Computed values

| crystal | symmetry | theory | result |
|---|---|---|---|
| GaPd2Sb | Pmn21 | MACE-MPA-0 (machine-learned potential) | unit cell volume 146.0 Å³; number of formula units Z 2; volume per atom 18.25 Å³ |
| GaIn2Sb3N6 | Cm | GGA-PBEsol | unit cell volume (24 atoms) 406.8 Å³; volume per atom 16.95 Å³ |
| rubidium superoxide | I4/mmm | DFT-LDA | unit cell volume (6 atoms) 103.2 Å³; volume per atom 17.19 Å³ |
| Al2Ga2PAs2Sb | P1 | r²SCANh | unit cell volume 187.6 Å³; number of formula units Z 1 |
| SnBeAg2S4 | I-4 | r²SCAN+rVV10 | unit cell volume (Z = 2) 334.6 Å³ |
| AlGaO2 | R-3m | PET-MAD-S 1.6 (machine-learned potential) | unit cell volume (hexagonal axes, 12 atoms) 122.7 Å³ |
| rubidium lead trichloride | Pnma | r²SCAN+rVV10 | unit cell volume 594.8 Å³; number of atoms in the cell 20; volume per atom 29.74 Å³ |
| VWS4 | P-6m2 | PBE+D3(BJ) | unit cell volume (6 atoms) 101.6 Å³ |
| InPr2Ge2 | P4/mbm | r²SCAN | unit cell volume 254.0 Å³; number of atoms in the cell 10; volume per atom 25.40 Å³ |
| orthorhombic ruthenium sesquisilicide | - | r²SCAN | unit cell volume (40 atoms) 548.8 Å³ |
| Al5Nb3 | Pmmm | PET-OMat-S (machine-learned potential) | unit cell volume (Z = 1) 132.1 Å³ |
| MoW2Nb | Imm2 | PET-OMAD-S (machine-learned potential) | unit cell volume (Z = 2) 128.1 Å³ |
| Mo2WSTe5 | Cm | BEEF-vdW | unit cell volume 471.6 Å³; number of formula units Z 2 |
| GaIn3P4 | P-43m | DFT-LDA | unit cell volume 187.5 Å³; number of formula units Z 1 |
| antifluorite magnesium plumbide | - | r²SCAN | unit cell volume (12 atoms) 316.3 Å³; volume per atom 26.36 Å³ |
| PtNiAlAs | Pmn21 | GGA-PBE | unit cell volume 121.6 Å³; number of formula units Z 2 |
| Na2CsAs | Fm-3m | r²SCAN+rVV10 | unit cell volume 448.2 Å³; number of formula units Z 4 |
| Mg2NF | I41/amd | GGA-PBEsol | unit cell volume (Z = 4) 175.1 Å³ |
| Sn2Li2Na | P4/mbm | r²SCAN | unit cell volume (10 atoms) 230.4 Å³ |
| RbPtCrF6 | F-43m | r²SCAN+U | unit cell volume 563.8 Å³; number of atoms in the cell 36; volume per atom 15.66 Å³ |
| BiGaS2 | P2/c | r²SCAN | unit cell volume 181.2 Å³; number of formula units Z 2 |
| ScTaP2 | P63/mmc | PET-MAD-S 1.6 (machine-learned potential) | unit cell volume 137.0 Å³; number of atoms in the cell 8 |
| W2VCN2 | P-6m2 | r²SCAN+SOC | unit cell volume 58.41 Å³; number of formula units Z 1 |
| Cd2Ge2BiAs3 | C2 | r²SCAN | unit cell volume (16 atoms) 438.1 Å³ |
| AlInCu2S4 | Fmm2 | r²SCAN | unit cell volume 629.1 Å³; number of atoms in the cell 32; volume per atom 19.66 Å³ |
| zinc-blende CdS | F-43m | PET-OMAD-S+D3(BJ) (machine-learned potential) | unit cell volume 192.3 Å³; number of atoms in the cell 8 |
| TiZrSr2O6 | I4/m | GGA-PBEsol | unit cell volume 253.8 Å³; number of formula units Z 2; volume per atom 12.69 Å³ |
| Ni9ZnSi2AsO16 | R-3m | r²SCAN+U | unit cell volume (hexagonal axes) 841.3 Å³; number of atoms in the cell 87 |
| GaIn3Te2SeS | Cm | PET-OMat-S+D3(BJ) (machine-learned potential) | unit cell volume (16 atoms) 493.2 Å³ |
| Be4PdMg | F-43m | r²SCAN | unit cell volume (24 atoms) 247.4 Å³ |
| AlInSb2 | Cm | GGA-PBEsol | unit cell volume 763.5 Å³; number of formula units Z 6 |
| Zn2Hg2CdSe5 | R3m | r²SCAN+D4 | unit cell volume (hexagonal axes) 787.8 Å³; number of formula units Z 3 |